| crystal | space group | functional | result | expt. |
|---|---|---|---|---|
| intermetallic ScWRu₂ | P4/mmm, no. 123 | r2SCAN | E_above_hull 96 meV per atom; cohesive energy (E_coh) 6.42 eV atom⁻¹; DOS at the Fermi level 0.73 per eV per atom; band value of the electronic specific heat coefficient 6.84 mJ/(mol K²); mass density 11.6 g/cc; DFT+SOC formation energy -0.271 eV atom⁻¹ | - |
| CaPdGe | P-62m | r2SCAN | E_above_hull 121 meV per atom; cohesive energy (E_coh) 4.07 eV atom⁻¹; DOS at the Fermi level 0.39 per eV per atom; band value of the electronic specific heat coefficient 2.76 mJ/(mol K²); mass density 6.19 g/cc | - |
| intermetallic YMn₂Al | Pmc2₁, no. 26 | r2SCAN | E_above_hull 48 meV per atom; cohesive energy (E_coh) 3.79 eV atom⁻¹; DOS at the Fermi level 0.30 per eV per atom; band value of the electronic specific heat coefficient 2.80 mJ/(mol K²); mass density 4.89 g/cc | - |
| silver manganese chromium sulfide (Ag₃MnCr₈S₁₆) | R3m, no. 160 | r2SCAN | E_above_hull 2 meV per atom; cohesive energy (E_coh) 3.98 eV atom⁻¹; DOS at the Fermi level 0.34 per eV per atom; band value of the electronic specific heat coefficient 22.4 mJ/(mol K²); mass density 4.17 g/cc | - |
| nickel manganese selenide (Ni₃MnSe₄) | P4̄3m, no. 215 | r2SCAN | E_above_hull 106 meV per atom; cohesive energy (E_coh) 3.80 eV atom⁻¹; DOS at the Fermi level 0.64 per eV per atom; band value of the electronic specific heat coefficient 12.00 mJ/(mol K²); mass density 5.86 g/cc | - |
| intermetallic V₃W₃Mo | P1̄, no. 2 | r2SCAN | E_above_hull 14 meV per atom; cohesive energy (E_coh) 6.31 eV atom⁻¹; DOS at the Fermi level 0.61 per eV per atom; band value of the electronic specific heat coefficient 10.15 mJ/(mol K²); mass density 12.9 g/cc; DFT+SOC formation energy -0.080 eV atom⁻¹ | - |
| intermetallic CaNiCuAl | R3m, no. 160 | r2SCAN | E_above_hull 70 meV per atom; cohesive energy (E_coh) 3.88 eV atom⁻¹; DOS at the Fermi level 0.52 per eV per atom; band value of the electronic specific heat coefficient 4.88 mJ/(mol K²); mass density 4.22 g/cc | - |
| praseodymium nickel arsenide (Pr₂Ni₁₂As₇) | P6̄, no. 174 | r2SCAN | E_above_hull 14 meV per atom; DOS at the Fermi level 0.46 per eV per atom; band value of the electronic specific heat coefficient 22.9 mJ/(mol K²); mass density 8.53 g/cc | - |
| HfSiTe | P4/nmm | r²SCAN+rVV10 | E_above_hull 0.0 meV per atom; cohesive energy (E_coh) 5.48 eV atom⁻¹; DOS at the Fermi level 0.21 per eV per atom; band value of the electronic specific heat coefficient 1.47 mJ/(mol K²); mass density 8.35 g/cc; DFT+SOC formation energy -0.804 eV atom⁻¹ | density = 8.47 g/cm³ (calculated from lattice parameters) |
| rubidium actinium osmium oxide (Rb₂AcOsO₆) | Fm3̄m, no. 225 | r2SCAN | E_above_hull 16 meV per atom; cohesive energy (E_coh) 5.06 eV atom⁻¹; DOS at the Fermi level 0.39 per eV per atom; band value of the electronic specific heat coefficient 9.2 mJ/(mol K²); mass density 6.87 g/cc; DFT+SOC formation energy -2.040 eV atom⁻¹ | - |
| intermetallic Nb₂Rh₃In₂ | R3̄m, no. 166 | r2SCAN | E_above_hull 76 meV per atom; cohesive energy (E_coh) 5.25 eV atom⁻¹; DOS at the Fermi level 0.32 per eV per atom; band value of the electronic specific heat coefficient 5.32 mJ/(mol K²); mass density 9.52 g/cc | - |
| SbP2 | C2/m | r²SCAN+rVV10 | E_above_hull 115 meV per atom; cohesive energy (E_coh) 3.18 eV atom⁻¹; DOS at the Fermi level 0.34 per eV per atom; band value of the electronic specific heat coefficient 2.43 mJ/(mol K²); mass density 4.31 g/cc; DFT+SOC formation energy 0.116 eV atom⁻¹ | - |
| intermetallic LaPd₂Zn | Pnma, no. 62 | r2SCAN | E_above_hull 15 meV per atom; cohesive energy (E_coh) 4.17 eV atom⁻¹; DOS at the Fermi level 0.52 per eV per atom; band value of the electronic specific heat coefficient 4.88 mJ/(mol K²); mass density 8.88 g/cc | - |
| Sr2PtP2 | C2/m | r2SCAN | E_above_hull 48 meV per atom; cohesive energy (E_coh) 4.42 eV atom⁻¹; DOS at the Fermi level 0.28 per eV per atom; band value of the electronic specific heat coefficient 3.30 mJ/(mol K²); mass density 6.03 g/cc; DFT+SOC formation energy -1.198 eV atom⁻¹ | - |
| Pd₂AsO₆ | P4₂/mnm, no. 136 | r2SCAN | E_above_hull 31 meV per atom; cohesive energy (E_coh) 3.86 eV atom⁻¹; DOS at the Fermi level 0.18 per eV per atom; band value of the electronic specific heat coefficient 3.78 mJ/(mol K²); mass density 6.81 g/cc | - |
| intermetallic Sr₂RhIrGa₄ | Amm2, no. 38 | r2SCAN | E_above_hull 44 meV per atom; cohesive energy (E_coh) 4.07 eV atom⁻¹; DOS at the Fermi level 0.47 per eV per atom; band value of the electronic specific heat coefficient 8.96 mJ/(mol K²); mass density 7.28 g/cc; DFT+SOC formation energy -0.628 eV atom⁻¹ | - |
| Ba3Pd7B2 | R-3m | r2SCAN | E_above_hull 47 meV per atom; cohesive energy (E_coh) 4.47 eV atom⁻¹; DOS at the Fermi level 0.26 per eV per atom; band value of the electronic specific heat coefficient 7.4 mJ/(mol K²); mass density 8.70 g/cc | - |
| Y4MgRh | F-43m | r2SCAN | E_above_hull 0.0 meV per atom; cohesive energy (E_coh) 4.34 eV atom⁻¹; DOS at the Fermi level 0.87 per eV per atom; band value of the electronic specific heat coefficient 12.30 mJ/(mol K²); mass density 4.89 g/cc | - |
| intermetallic CaSn₂ | R3̄m, no. 166 | r2SCAN | E_above_hull 0.0 meV per atom; cohesive energy (E_coh) 3.42 eV atom⁻¹; DOS at the Fermi level 0.17 per eV per atom; band value of the electronic specific heat coefficient 1.20 mJ/(mol K²); mass density 4.88 g/cc; DFT+SOC formation energy -0.549 eV atom⁻¹ | - |
| intermetallic MgPdAl | Imma, no. 74 | r2SCAN | E_above_hull 19 meV per atom; cohesive energy (E_coh) 3.78 eV atom⁻¹; DOS at the Fermi level 0.28 per eV per atom; band value of the electronic specific heat coefficient 1.95 mJ/(mol K²); mass density 5.28 g/cc | - |
| zirconium telluride (Zr₂Te) | C2/m, no. 12 | r²SCAN+rVV10 | E_above_hull 48 meV per atom; cohesive energy (E_coh) 5.55 eV atom⁻¹; DOS at the Fermi level 0.56 per eV per atom; band value of the electronic specific heat coefficient 3.96 mJ/(mol K²); mass density 6.91 g/cc; DFT+SOC formation energy -0.720 eV atom⁻¹ | - |
| intermetallic Ni₂CuSn | Pmmn, no. 59 | r2SCAN | E_above_hull 32 meV per atom; cohesive energy (E_coh) 4.22 eV atom⁻¹; DOS at the Fermi level 0.51 per eV per atom; band value of the electronic specific heat coefficient 4.76 mJ/(mol K²); mass density 9.63 g/cc; DFT+SOC formation energy -0.101 eV atom⁻¹ | - |
| Y2CuSe | Cmcm | r2SCAN | E_above_hull 13 meV per atom; cohesive energy (E_coh) 4.81 eV atom⁻¹; DOS at the Fermi level 0.52 per eV per atom; band value of the electronic specific heat coefficient 4.88 mJ/(mol K²); mass density 5.78 g/cc | - |
| intermetallic YSc₄Mg₁₅ | P4/mmm, no. 123 | r2SCAN | E_above_hull 8 meV per atom; cohesive energy (E_coh) 2.33 eV atom⁻¹; DOS at the Fermi level 0.86 per eV per atom; band value of the electronic specific heat coefficient 40.6 mJ/(mol K²); mass density 2.25 g/cc | - |